silver orthophosphate in P4̄3m was studied in r2SCAN, where its lattice constant a equals 4.850 Å, its density equals 6.091 g/cm³ and its mean distance to the nearest neighbour equals 1.844 Å. Measurements on Ag3PO4 (P-43n) find a density of 6.37 g/cm³.
Mg2Ti4CN in P-3m1 was studied in r2SCAN, where its lattice constant a equals 3.074 Å, its lattice constant c equals 14.70 Å, its density equals 3.674 g/cm³ and its mean distance to the nearest neighbour equals 2.337 Å.
Al₅NiLa₃ in P6̄2m was studied in r2SCAN, where its lattice constant a equals 7.243 Å, its lattice constant c equals 4.540 Å, its density equals 4.914 g/cm³ and its mean distance to the nearest neighbour equals 2.843 Å.
Within r2SCAN, YbCs₂Cl₄ in I4/mmm is found to have a lattice constant a of 5.378 Å, a lattice constant c of 17.32 Å, a density of 3.849 g/cm³ and a mean distance to the nearest neighbour of 2.919 Å.
NiRuP in F4̄3m was studied in r2SCAN, where its lattice constant a equals 5.346 Å, its density equals 8.291 g/cm³, its mean distance to the nearest neighbour equals 2.315 Å and its mean distance from Ni to its 4 nearest neighbours equals 2.315 Å.
ZnSn₃O₄ in Amm2 ((001)-plane biaxial strain: -1%) was studied in HSE06+D3, where its lattice constant a equals 3.841 Å, its lattice constant b equals 7.346 Å, its lattice constant c equals 9.713 Å, its density equals 5.883 g/cm³, its mean distance to the nearest neighbour equals 2.084 Å and its shortest distance from Zn to its first shell of neighbours equals 1.982 Å.
Within r2SCAN, Ru on the Rh site (Ru_Rh) in RhZnScO₄ in Imma (on 1 of 4 sublattice sites) is found to have a lattice constant a of 6.084 Å, a lattice constant b of 6.164 Å, a lattice constant c of 8.473 Å, a mean distance from the doped site to its 6 nearest neighbours of 2.086 Å and a change in volume per atom of 0.206 %.
In in I4/mmm was studied in r2SCAN, where its lattice constant a equals 3.294 Å, its lattice constant c equals 4.844 Å, its density equals 7.255 g/cm³, its mean distance to the nearest neighbour equals 3.294 Å and its shortest distance from In to another atom equals 3.294 Å. Experimentally, In (I4/mmm) has a = 3.253, c = 4.947 Å (In type, tI2, 298 K) and a density of 7.3 g/cm³ (distorted fcc).